First-principles data

We ran DFT (PBE) on Fe2Co4PbSi (R-3m, No. 166) (remark: another spin order may be lower) and found that its magnetic moment is 9.45 μB/formula unit.
When LiMnCrO4 (Imma, No. 74) is calculated with r2SCAN meta-GGA, the magnetic moment is 0.00 μB/formula unit.
When Li3CoNiGa3 (R3m, No. 160) is calculated with r2SCAN meta-GGA, the magnetic moment is 0.00 μB/formula unit.
When olivine-type LiScSiO4 is calculated with HSE06 hybrid DFT, the magnetic moment is 0.00 μB/formula unit.
When Mg3Fe8Ti(SO4)8F8 (P1, No. 1) is calculated with r²SCAN+U (remark: the magnetic order is undecided), the magnetic moment is 2.00 μB/formula unit.
We ran rVV10 on UPTe (I4/mmm, No. 139) (remark: other calculations of this phase find no net moment) and found that its magnetic moment is 1.55 μB/formula unit.
When chalcopyrite CdSiAs2 is calculated with r²SCAN+rVV10, the magnetic moment is 0.00 μB/formula unit.
When PbZrMoO6 (R3m, No. 160) is calculated with r2SCAN meta-GGA, the magnetic moment is 0.00 μB/formula unit.
When NaFeAlH6 (P42/mmc, No. 131) is calculated with r²SCAN+rVV10, the magnetic moment is 0.00 μB/formula unit.
We ran MVS on Mn2AlB2 MAB phase (Cmmm) (remark: other calculations of this phase find no net moment) and found that its magnetic moment is 4.25 μB/formula unit.
We ran HSEsol on Rb2SiOSe2 (C2/m, No. 12) and found that its magnetic moment is 0.00 μB/formula unit.
We ran HSE06 hybrid DFT on Al2VO5 (Cmcm, No. 63) and found that its magnetic moment is 1.00 μB/formula unit.
When UCuBi2 (P4/nmm, No. 129) is calculated with r2SCAN meta-GGA (remark: not the ground state), the magnetic moment is 2.68 μB/formula unit.
We ran DFT (PBE) on Rb4Fe2S5 (P-1) and found that its magnetic moment is 0.00 μB/formula unit.
When CaCr2In4 (I4/mmm, No. 139) is calculated with DFT (PBEsol) (remark: not the ground state), the magnetic moment is 6.53 μB/formula unit.
We ran HSE06 hybrid DFT on Ba2YNbO6 (Fm-3m, No. 225) and found that its magnetic moment is 0.00 μB/formula unit.
When Cd3PI3 (Cmc21, No. 36) is calculated with DFT (PBE), the magnetic moment is 0.00 μB/formula unit.
We ran r²SCAN+rVV10 on Ti2VFe6AlSi2 (Immm, No. 71) and found that its magnetic moment is 0.00 μB/formula unit.
When BaMg2Al2N4 (P4/m, No. 83) is calculated with r2SCAN meta-GGA, the magnetic moment is 0.00 μB/formula unit.
When LiMnTiO4 (C2/c, No. 15) is calculated with r²SCAN+U, the magnetic moment is 0.00 μB/formula unit.
When PdAlO2 (P63/mmc) is calculated with r2SCAN meta-GGA, the magnetic moment is 0.00 μB/formula unit.
We ran r2SCAN meta-GGA on Sr2Pt2Al (P3121) and found that its magnetic moment is 0.00 μB/formula unit.
When RaNiIO6 (P312, No. 149) is calculated with r2SCAN meta-GGA (remark: the magnetic order is undecided), the magnetic moment is 1.00 μB/formula unit.
When Ni7Pt24Pb (Pm-3m, No. 221) is calculated with r2SCAN meta-GGA (remark: the magnetic order is undecided), the magnetic moment is 4.97 μB/formula unit.